CdMg [Pm3̄m, No. 221] by r2SCAN+rVV10 => unit cell volume 41.12 Å³, number of formula units Z 1
strontium orthogermanate (Sr₂GeO₄) [P2₁/m, No. 11] by vdW-DF2 => unit cell volume (14 atoms) 238.0 Å³
In₃PAsSb [P3m1, No. 156] by PET-OMAD-S (machine-learned potential) => unit cell volume 175.6 Å³, number of formula units Z 1
pseudobrookite-type TiSc₂O₅ by r2SCAN meta-GGA => unit cell volume 399.0 Å³, number of formula units Z 4